formula	space group	method	E_hull [meV per atom]	cohesive energy of the solid [eV atom⁻¹]	crystal density [g/cc]	SOC-corrected formation energy [eV atom⁻¹]
C₄H₁₀AuO₂PSe₂	Iba2, No. 45	r2SCAN+rVV10	108	4.01	3.38	-0.373